{"formula": "hexagonal TaSnSe4", "sg": "P-6m2, #187", "xc": "DFT-LDA", "unit cell volume (6 atoms) [Å³]": 134.0}
{"formula": "hexagonal ZnTaN2", "sg": "P-6m2, #187", "xc": "DFT (PBE)", "unit-cell volume (4 atoms) [Å³]": 43.57}
{"formula": "hexagonal Ni6In2SnSb", "sg": "P-6m2, #187", "xc": "r2SCAN meta-GGA", "cell volume V (Z = 1) [Å³]": 154.1}
{"formula": "TiN", "xc": "MS2", "volume of the conventional unit cell [Å³]": 75.89, "number of formula units Z": 4}